Calculated properties

Y-Pd-Al compound YPd$_6$Al (P4/mmm, tetragonal) / r2SCAN meta-GGA / hull distance: 31 meV per atom / crystal binding energy relative to isolated atoms: 4.77 eV/atom / DOS(E$_F$): 0.60 per eV per atom / band value of the electronic specific heat coefficient: 11.36 mJ/(mol K²) / density: 9.87 g/cm^3
chromium nitride Cr$_2$N (P2/c, monoclinic) / r2SCAN meta-GGA / hull distance: 127 meV per atom / crystal binding energy relative to isolated atoms: 4.37 eV/atom / DOS(E$_F$): 0.10 per eV per atom / band value of the electronic specific heat coefficient: 0.69 mJ/(mol K²) / density: 6.10 g/cm^3; vs expt.: Cr2N (hexagonal, P-31m): cohesive energy = 4.78 eV per atom (atomization enthalpy at 298 K, thermochemical cycle), density = 6.51 g/cm³ (theoretical density)
DyFe2Si2 (I4/mmm) / r2SCAN meta-GGA / hull distance: 0.0 meV per atom / DOS(E$_F$): 0.27 per eV per atom / band value of the electronic specific heat coefficient: 3.20 mJ/(mol K²) / density: 7.07 g/cm^3 / M$_{tot}$ (excl. 4f): 5.01 μB per formula unit
silver copper fluoride AgCuF$_3$ (P4/mbm, tetragonal) / r2SCAN meta-GGA / hull distance: 26 meV per atom / crystal binding energy relative to isolated atoms: 3.43 eV/atom / DOS(E$_F$): 0.21 per eV per atom / band value of the electronic specific heat coefficient: 2.50 mJ/(mol K²) / density: 6.26 g/cm^3
La-Zn-In compound La$_2$Zn$_7$In (P$\bar{4}$m2, tetragonal) / r2SCAN meta-GGA / hull distance: 7 meV per atom / crystal binding energy relative to isolated atoms: 2.46 eV/atom / DOS(E$_F$): 0.56 per eV per atom / band value of the electronic specific heat coefficient: 13.2 mJ/(mol K²) / density: 7.00 g/cm^3
thallium copper palladium chloride Tl$_2$CuPdCl$_6$ (I4/mmm, tetragonal) / r2SCAN meta-GGA / hull distance: 17 meV per atom / crystal binding energy relative to isolated atoms: 2.91 eV/atom / DOS(E$_F$): 0.14 per eV per atom / band value of the electronic specific heat coefficient: 3.3 mJ/(mol K²) / density: 5.63 g/cm^3 / DFT+SOC formation energy: -0.876 eV/atom
Zn-Ga-Sn compound Zn$_4$Ga$_4$Sn (C2/m, monoclinic) / r2SCAN meta-GGA / hull distance: 100 meV per atom / crystal binding energy relative to isolated atoms: 2.18 eV/atom / DOS(E$_F$): 0.31 per eV per atom / band value of the electronic specific heat coefficient: 6.66 mJ/(mol K²) / density: 6.87 g/cm^3 / DFT+SOC formation energy: 0.101 eV/atom
HfNiGe2 (P4/nmm) / r2SCAN meta-GGA / hull distance: 90 meV per atom / crystal binding energy relative to isolated atoms: 5.21 eV/atom / DOS(E$_F$): 0.53 per eV per atom / band value of the electronic specific heat coefficient: 4.96 mJ/(mol K²) / density: 10.06 g/cm^3 / DFT+SOC formation energy: -0.511 eV/atom
sodium copper chromium selenide Na$_2$Cu$_2$CrSe$_4$ (C2/m, monoclinic) / r2SCAN meta-GGA / hull distance: 37 meV per atom / crystal binding energy relative to isolated atoms: 3.38 eV/atom / DOS(E$_F$): 0.31 per eV per atom / band value of the electronic specific heat coefficient: 6.66 mJ/(mol K²) / density: 5.02 g/cm^3
EuMo6S8 (P-1) / r2SCAN meta-GGA / hull distance: 0.0 meV per atom / crystal binding energy relative to isolated atoms: 5.03 eV/atom / DOS(E$_F$): 0.73 per eV per atom / band value of the electronic specific heat coefficient: 25.6 mJ/(mol K²) / density: 5.78 g/cm^3
Ba-Sr-In-Ga compound Ba$_4$SrInGa$_5$ (P$\bar{6}$m2, hexagonal) / r2SCAN meta-GGA / hull distance: 18 meV per atom / crystal binding energy relative to isolated atoms: 2.93 eV/atom / DOS(E$_F$): 0.45 per eV per atom / band value of the electronic specific heat coefficient: 11.7 mJ/(mol K²) / density: 5.31 g/cm^3
Hf-Ru-Ir compound Hf$_2$RuIr (P4/mmm, tetragonal) / r2SCAN meta-GGA / hull distance: 55 meV per atom / crystal binding energy relative to isolated atoms: 7.44 eV/atom / DOS(E$_F$): 0.53 per eV per atom / band value of the electronic specific heat coefficient: 5.04 mJ/(mol K²) / density: 15.77 g/cm^3 / DFT+SOC formation energy: -0.909 eV/atom
lithium vanadium iodide LiV$_3$I$_8$ (R$\bar{3}$m, rhombohedral) / r2SCAN+U+rVV10 / hull distance: 4 meV per atom / DOS(E$_F$): 0.49 per eV per atom / band value of the electronic specific heat coefficient: 13.8 mJ/(mol K²) / density: 5.06 g/cm^3 / DFT+SOC formation energy: -0.790 eV/atom
ScMgAgAu (F-43m) / r2SCAN meta-GGA / hull distance: 0.0 meV per atom / crystal binding energy relative to isolated atoms: 3.55 eV/atom / DOS(E$_F$): 0.53 per eV per atom / band value of the electronic specific heat coefficient: 4.96 mJ/(mol K²) / density: 8.38 g/cm^3 / DFT+SOC formation energy: -0.558 eV/atom
nickel rhodium boride Ni$_3$RhB$_2$ (C2/m, monoclinic) / r2SCAN meta-GGA / hull distance: 58 meV per atom / crystal binding energy relative to isolated atoms: 5.55 eV/atom / DOS(E$_F$): 0.39 per eV per atom / band value of the electronic specific heat coefficient: 5.52 mJ/(mol K²) / density: 8.29 g/cm^3
Pd2PtCu5 (I4/mmm) / r2SCAN meta-GGA / hull distance: 10 meV per atom / crystal binding energy relative to isolated atoms: 4.30 eV/atom / DOS(E$_F$): 0.34 per eV per atom / band value of the electronic specific heat coefficient: 6.40 mJ/(mol K²) / density: 11.68 g/cm^3 / DFT+SOC formation energy: -0.125 eV/atom